Simulation summary

compound, space group, method, remark, result
CaAlC2, P2_1/m, r²SCAN+rVV10, -, conventional cell volume (80 atoms) 1098 Å³
Sr2Ti2AsSbOF2, I4mm, PBEsol, -, unit cell volume 326.7 Å³; number of atoms in the cell 18; volume per atom 18.15 Å³
Ni2InSb, P2_1, LDA, -, cell volume (Z = 2) 126.5 Å³
Na2MnB2O5, Aea2, PBE, -, volume of the conventional unit cell 552.4 Å³; number of atoms in the cell 40; volume per atom 13.81 Å³
Pd4CuIn, C2/m, r2SCAN, -, unit cell volume (Z = 2) 181.8 Å³
Cs2PbSnI6, P4/mmm, r²SCAN+rVV10, -, volume of the unit cell 480.1 Å³; number of atoms in the cell 10
NbVN2, Imm2, r2SCAN, -, unit cell volume 78.03 Å³; number of formula units Z 2; volume per atom 9.754 Å³
ordered Sn0.25Ge0.75, R3m, PET-OMat-S (machine-learned potential), -, volume of the unit cell (hexagonal axes) 324.9 Å³; number of atoms in the cell 12
Hf9W4As, P6_3/mmc, r2SCAN, -, unit-cell volume (Z = 2) 566.4 Å³
WPtAu, P4/nmm, PBEsol, -, unit cell volume (6 atoms) 95.26 Å³; volume per atom 15.88 Å³
Ge3Se2Br2, P21, r²SCAN+rVV10, -, unit cell volume 365.1 Å³; number of atoms in the cell 14
LiLa2CuO2S2, P-4m2, r²SCAN+D4, -, unit cell volume (Z = 1) 135.3 Å³
TiW7, P4/mmm, optB86b-vdW, -, cell volume (8 atoms) 126.2 Å³
NaBa4Zn2Ga3Bi, P-6m2, r2SCAN, -, conventional cell volume 331.1 Å³; number of atoms in the cell 11
SrCuP, P-6m2, PBEsol, -, unit cell volume 60.66 Å³; number of atoms in the cell 3; volume per atom 20.22 Å³
Pb8Te, I4/mmm, r2SCAN, -, unit cell volume (Z = 2) 561.8 Å³
CaLa2Se4, Fd-3m, r²SCAN+rVV10, -, unit cell volume 1905 Å³; number of formula units Z 8
GdMo4Si2, P4_2/mnm, PBE+U, -, unit cell volume (Z = 2) 240.1 Å³
LiBeSnF7, P21/c, r²SCAN+rVV10, -, unit cell volume (Z = 4) 640.4 Å³; volume per atom 16.01 Å³
AcSbOSe2, P4/nmm, SevenNet-l3i5+D3(BJ) (machine-learned potential), -, unit cell volume 233.7 Å³; number of formula units Z 2
Sr2AlGeBi, P2_1/m, PBEsol, -, volume of the conventional unit cell 311.1 Å³; number of formula units Z 2; volume per atom 31.11 Å³
Ba5P3, Pnma, r²SCAN+rVV10, -, conventional cell volume (Z = 4) 1118 Å³
UB2, P6/mmm, r2SCAN, -, unit-cell volume 33.42 Å³; number of atoms in the cell 3
ZrGa, Pnma, LDA, -, unit cell volume (Z = 4) 146.3 Å³
ZnGeSe2, R-3m, PBEsol, -, unit cell volume (hexagonal axes) 238.0 Å³; number of atoms in the cell 12
V4NbB4, I4/m, PET-OMat-S (machine-learned potential), -, cell volume 202.3 Å³; number of formula units Z 2
Cu5ZnAl2, P4/mmm, r2SCAN, -, conventional cell volume (8 atoms) 98.88 Å³; volume per atom 12.36 Å³
MnNb2O7, C2/c, r2SCAN, -, volume of the conventional unit cell (Z = 4) 440.8 Å³
Fe2Co2Pt3, I4mm, EAM (force field), doubtful: it relaxed to a cell whose proportions differ from the given one's by over 8%, unit cell volume 173.8 Å³; number of formula units Z 2
PuNi3-type ThFe3, -, r2SCAN, -, cell volume V (hexagonal axes) 589.3 Å³; number of formula units Z 9
PtMoS4, Imma, SCAN, -, conventional cell volume 479.7 Å³; number of formula units Z 4; volume per atom 19.99 Å³
V2NiCu, P4/mmm, r2SCAN, -, conventional cell volume (Z = 1) 47.75 Å³; volume per atom 11.94 Å³